InAg₂Ca₄ (No. 194) by r2SCAN meta-GGA -> volume-specific absorption cross-section σ_abs/V of a small sphere in H₂O (400–700 nm) 39 μm²/μm³, volume-specific absorption cross-section σ_abs/V of a small sphere in H₂O (700–1350 nm) 5.1 μm²/μm³
BaIrGe (P213) by r2SCAN meta-GGA -> volume-specific absorption cross-section σ_abs/V of a small sphere in H₂O (400–700 nm) 17 μm²/μm³, volume-specific absorption cross-section σ_abs/V of a small sphere in H₂O (700–1350 nm) 7.8 μm²/μm³